Simulation summary

- wurtzite beryllia, migration of the chlorine interstitial, +1 charge state: CCSD(T) embedded in RPA+ (remark: this method missed its lab check) migration energy within the (0 0 1) plane 2.05 eV